DFT results

Compound & Symmetry & Functional & Result \\
\hline
Y4Al2O9 & P21/c & DFT-LDA & cell volume V (60 atoms) 779.2 Å³ \\
TaIr2In & I4/mmm & HISS & volume of the unit cell 127.3 Å³; number of atoms in the cell 8 \\